Calculated properties

We ran HSEsol on monoclinic BaCu2ThTe4 (space group Cm, no. 8) and found that its unit cell volume (16 atoms) is 503.8 Å³ and its volume per atom is 31.49 Å³.